DFT results

r2SCAN meta-GGA predicts that the (11-20) surface of trigonal LiLuTe2 in P-3m1 (film 8.4 angstroms in thickness) has a surface energy of 0.57 J/m².
r2SCAN meta-GGA predicts that cubic AgCr4MnSe8 in F-43m has a volume of 21.6 Å³ per atom.
r²SCAN+U predicts that orthorhombic NiO4PtZn in Imma has a shear modulus of 60.7 GPa, a Young's modulus of 164 GPa, a Poisson ratio of 0.35, a density of 8.29 g/cm³, a hydrostatic bulk modulus of 175 GPa and a universal anisotropy index of 0.38.
r2SCAN meta-GGA gives La6CuIn5 in Cmmm a colour CIELAB (L*) of 81, a colour CIELAB (a*) of -4, a colour CIELAB (b*) of 2 and a colour CIELAB (C*) of 5.
r2SCAN meta-GGA predicts that monoclinic Gd2GeO5 in C2/c has a formation energy of -3.10 eV per atom.
r²SCAN+rVV10 predicts that cubic NiSbV in F-43m has a formation energy of -0.22 eV per atom.
DFT (PBEsol) gives BaAl2PbO6 in R-3 a lowest optical phonon at the zone centre (negative if imaginary) of 69.99 cm⁻¹, a mean electronic relative permittivity of 3.589, a long-wavelength refractive index (mean over directions) of 1.894 and a birefringence (extraordinary less ordinary index) of -0.135.
r²SCAN with HSE06 band edges gives Co on Mg's site in Cu2MgSiSe3S in Cm a transition level above valence band (0/-1) of 1.52 eV and a transition level below conduction band (0/-1) of 0.70 eV.
r2SCAN meta-GGA gives monoclinic Ba2LaO6Pa in P2_1/c (300 K) a lattice thermal conductivity of 1.9 W/(m K), an isotopically pure lattice thermal conductivity of 1.9 W/(m K), a lattice thermal conductivity in 100 nm grains of 1.5 W/(m K), a lattice thermal diffusivity of 0.94 mm²/s, an isochoric heat capacity of 2.03 MJ/(m³ K) and a heat capacity weighted anharmonic linewidth percent of frequency of 4.7.
vdW-DF2 gives the (100) surface of orthorhombic CuSc3 in Pnma (film 9.2 angstroms in thickness) a work function of 3.04 eV.
r2SCAN meta-GGA gives orthorhombic Al2Ca5N8Si2 in Pbcn an electrons per atom (filled shells, Al 3p) of 1.0, a band centre from the valence band top (filled shells, Al 3p) of -3.17 eV, an electrons per atom (filled shells, Si 3p) of 1.1, a band centre from the valence band top (filled shells, Si 3p) of -4.16 eV, an electrons per atom (filled shells, N 2p) of 4.7 and a band centre from the valence band top (filled shells, N 2p) of -2.32 eV.
HSE06 hybrid DFT predicts that the (100) surface of tetragonal Br5Cs2Ni in I4mm (film 15.0 angstroms in thickness) has a surface ionization energy of 6.79 eV.
r²SCAN+rVV10 gives the (101) surface of Zn5TeSe4 in I-4m2 a surface energy of 0.59 J/m².
r2SCAN meta-GGA predicts that monoclinic CsKS4W in P2_1/m has a r2SCAN gap without the coupling of 2.32 eV.
rVV10 gives C4MnNSe5 in C2/c a mean distance from the Se site to its first shell of neighbours of 1.707 Å.
r2SCAN meta-GGA predicts that orthorhombic CoMoPt2 in Pmmn has a largest atomic moment of 1.84 μB, a magnetisation of 0.00 T, a size of the spin polarisation at Fermi level of 0.00 % and a lead of parallel spins over the best other order of -17 meV per magnetic atom.
r2SCAN meta-GGA predicts that Li3Pt2In3 in R3m has an electrons per atom (filled shells, Pt 5d) of 9.1, a band centre from the Fermi level (filled shells, Pt 5d) of -3.34 eV, an electrons per atom (filled shells, In 5s) of 1.2, a band centre from the Fermi level (filled shells, In 5s) of -6.14 eV, an electrons per atom (filled shells, In 5p) of 2.4 and a band centre from the Fermi level (filled shells, In 5p) of -3.27 eV.
DFT (PBEsol) gives MgAs2O6 in P-31m a bulk modulus of 141 GPa.
DFT (PBEsol) predicts that tetragonal BInSb2 in P-4m2 has a lowest optical phonon at the zone centre (negative if imaginary) of 21.10 cm⁻¹.
r2SCAN meta-GGA gives cubic CrGaMn2 in Fm-3m (remark: metallic, and in good metals electrons carry most of the heat) a bulk over shear modulus of 1.85, a longitudinal sound speed of 4.92 km/s, a transverse sound speed of 2.76 km/s, a mean sound speed of 3.07 km/s, a Debye temperature of 375 K and a minimum lattice thermal conductivity of 0.98 W/(m K).
r2SCAN meta-GGA predicts that cubic InPd2Ti in Fm-3m has a colour CIELAB (L*) of 76, a colour CIELAB (a*) of -9, a colour CIELAB (b*) of 12 and a colour CIELAB (C*) of 15.
r²SCAN+D3(BJ) gives a sheet of NbSn3S8 in C2/m (1 layer) a cleavage energy of 0.31 J/m².
r²SCAN with spin–orbit coupling predicts that BeInF5 in C2/c has a valence spin splitting of 0.00 meV, a valence spin splitting coefficient α of 0.00 eV Å, a conduction spin splitting of 0.00 meV and a conduction spin splitting coefficient α of 0.00 eV Å.
r2SCAN meta-GGA gives Cu4Hf7S16 in R3m an electron density of states mass of 0.38 m_e, an effective density of conduction states at 300 K of 6e+18 per cm³, a distance to the next conduction band of 0.33 eV, a hole mass of 1.2 m_e, a hole density of states mass of 3.2 m_e and an effective density of valence states at 300 K of 1.4e+20 per cm³.